Simulation summary

K2NaYF6 in Fm-3m, electrons by r²SCAN+SOC -> 900 K Seebeck coefficient when doped to 1e+18 carriers per cubic centimeter -562 μV/K, 900 K Seebeck coefficient when doped to 1e+19 carriers per cubic centimeter -365 μV/K, 900 K Seebeck coefficient when doped to 1e+20 carriers per cubic centimeter -178 μV/K
CrFeTa2 in Fm-3m, (001) in-plane biaxial strain of +1% by PBEsol+DMFT -> maximum long-time d-shell magnetic moment in the paramagnetic phase 0.261 μ_B, largest instantaneous d-shell moment m_inst 1.777 μ_B, quasiparticle mass enhancement 1/Z 1.305